r²SCAN+rVV10 predicts that SnBeSb2 [I-42d, tetragonal] has a vibrational entropy at 50 K of 20.8 J/(mol K), a vibrational entropy at 100 K of 53.2 J/(mol K), a vibrational entropy at 200 K of 102.0 J/(mol K), a vibrational entropy at 298 K of 136.0 J/(mol K), a vibrational entropy at 600 K of 201.6 J/(mol K) and a vibrational entropy at 1000 K of 251.6 J/(mol K).
r²SCAN+rVV10 predicts that wurtz-stannite GaCd2AgSe4 has a vibrational entropy at 50 K of 67.2 J/(mol K), a vibrational entropy at 100 K of 147.2 J/(mol K), a vibrational entropy at 200 K of 262.4 J/(mol K), a vibrational entropy at 298 K of 336.8 J/(mol K), a vibrational entropy at 600 K of 473.6 J/(mol K) and a vibrational entropy at 1000 K of 574.4 J/(mol K).
r²SCAN+U predicts that SrGeMoO5 [C2/c, monoclinic] has a vibrational entropy at 50 K of 11.2 J/(mol K), a vibrational entropy at 100 K of 40.8 J/(mol K), a vibrational entropy at 200 K of 105.6 J/(mol K), a vibrational entropy at 298 K of 160.8 J/(mol K), a vibrational entropy at 600 K of 280.8 J/(mol K) and a vibrational entropy at 1000 K of 377.6 J/(mol K).
r²SCAN+U gives kieserite-type CoSeO4·H2O a vibrational entropy at 50 K of 10.8 J/(mol K), a vibrational entropy at 100 K of 38.7 J/(mol K), a vibrational entropy at 200 K of 98.1 J/(mol K), a vibrational entropy at 298 K of 147.6 J/(mol K), a vibrational entropy at 600 K of 261.0 J/(mol K) and a vibrational entropy at 1000 K of 358.2 J/(mol K).
r²SCAN+rVV10 gives PdNiS4 [C2/c, monoclinic] a vibrational entropy at 50 K of 16.2 J/(mol K), a vibrational entropy at 100 K of 48.6 J/(mol K), a vibrational entropy at 200 K of 111.6 J/(mol K), a vibrational entropy at 298 K of 160.2 J/(mol K), a vibrational entropy at 600 K of 256.8 J/(mol K) and a vibrational entropy at 1000 K of 331.8 J/(mol K).
r²SCAN+rVV10 gives MnPS3 [R-3, rhombohedral] a vibrational entropy at 50 K of 11.0 J/(mol K), a vibrational entropy at 100 K of 39.0 J/(mol K), a vibrational entropy at 200 K of 92.0 J/(mol K), a vibrational entropy at 298 K of 132.0 J/(mol K), a vibrational entropy at 600 K of 212.0 J/(mol K) and a vibrational entropy at 1000 K of 274.0 J/(mol K).
r2SCAN meta-GGA predicts that MgGe2O5 [P-1, triclinic] has a vibrational entropy at 50 K of 4.0 J/(mol K), a vibrational entropy at 100 K of 21.6 J/(mol K), a vibrational entropy at 200 K of 72.8 J/(mol K), a vibrational entropy at 298 K of 121.6 J/(mol K), a vibrational entropy at 600 K of 235.2 J/(mol K) and a vibrational entropy at 1000 K of 330.4 J/(mol K).
r2SCAN meta-GGA predicts that Ti3Ba4O10 [Fmm2, orthorhombic] has a vibrational entropy at 50 K of 27 J/(mol K), a vibrational entropy at 100 K of 102 J/(mol K), a vibrational entropy at 200 K of 257 J/(mol K), a vibrational entropy at 298 K of 384 J/(mol K), a vibrational entropy at 600 K of 649 J/(mol K) and a vibrational entropy at 1000 K of 858 J/(mol K).
r²SCAN+rVV10 predicts that UCl3·6H2O [P2/c] has a vibrational entropy at 50 K of 46 J/(mol K), a vibrational entropy at 100 K of 128 J/(mol K), a vibrational entropy at 200 K of 273 J/(mol K), a vibrational entropy at 298 K of 387 J/(mol K), a vibrational entropy at 600 K of 636 J/(mol K) and a vibrational entropy at 1000 K of 847 J/(mol K).
r2SCAN meta-GGA predicts that ZnCs3H5 [I4/mcm, tetragonal] has a vibrational entropy at 50 K of 68.4 J/(mol K), a vibrational entropy at 100 K of 129.6 J/(mol K), a vibrational entropy at 200 K of 207.9 J/(mol K), a vibrational entropy at 298 K of 263.7 J/(mol K), a vibrational entropy at 600 K of 384.3 J/(mol K) and a vibrational entropy at 1000 K of 487.8 J/(mol K).
r2SCAN meta-GGA gives Ni2Ta4N [Fd-3m, cubic] a vibrational entropy at 50 K of 16.1 J/(mol K), a vibrational entropy at 100 K of 64.4 J/(mol K), a vibrational entropy at 200 K of 147.7 J/(mol K), a vibrational entropy at 298 K of 206.5 J/(mol K), a vibrational entropy at 600 K of 320.6 J/(mol K) and a vibrational entropy at 1000 K of 408.1 J/(mol K).
r2SCAN meta-GGA predicts that NaLaC2O6 [Pmc21, orthorhombic] has a vibrational entropy at 50 K of 13 J/(mol K), a vibrational entropy at 100 K of 52 J/(mol K), a vibrational entropy at 200 K of 129 J/(mol K), a vibrational entropy at 298 K of 188 J/(mol K), a vibrational entropy at 600 K of 317 J/(mol K) and a vibrational entropy at 1000 K of 430 J/(mol K).
r²SCAN+rVV10 predicts that In3AsSe3 [Cm, monoclinic] has a vibrational entropy at 50 K of 55.3 J/(mol K), a vibrational entropy at 100 K of 123.9 J/(mol K), a vibrational entropy at 200 K of 223.3 J/(mol K), a vibrational entropy at 298 K of 288.4 J/(mol K), a vibrational entropy at 600 K of 407.4 J/(mol K) and a vibrational entropy at 1000 K of 495.6 J/(mol K).
r2SCAN meta-GGA gives NbO2 [I41/a, tetragonal] a vibrational entropy at 50 K of 2.1 J/(mol K), a vibrational entropy at 100 K of 10.5 J/(mol K), a vibrational entropy at 200 K of 33.0 J/(mol K), a vibrational entropy at 298 K of 53.4 J/(mol K), a vibrational entropy at 600 K of 98.1 J/(mol K) and a vibrational entropy at 1000 K of 134.7 J/(mol K). When NbO2 (tetragonal, I41/a) is measured, the standard entropy is 55 J/(mol K) (298 K).
r2SCAN meta-GGA gives Fe4TiSi3 [P4/mmm, tetragonal] a vibrational entropy at 50 K of 2.4 J/(mol K), a vibrational entropy at 100 K of 20.0 J/(mol K), a vibrational entropy at 200 K of 85.6 J/(mol K), a vibrational entropy at 298 K of 145.6 J/(mol K), a vibrational entropy at 600 K of 272.0 J/(mol K) and a vibrational entropy at 1000 K of 370.4 J/(mol K).
r²SCAN+U predicts that MnNa2SiO4 [Pc, monoclinic] has a vibrational entropy at 50 K of 11.2 J/(mol K), a vibrational entropy at 100 K of 41.6 J/(mol K), a vibrational entropy at 200 K of 106.4 J/(mol K), a vibrational entropy at 298 K of 160.0 J/(mol K), a vibrational entropy at 600 K of 276.8 J/(mol K) and a vibrational entropy at 1000 K of 372.8 J/(mol K).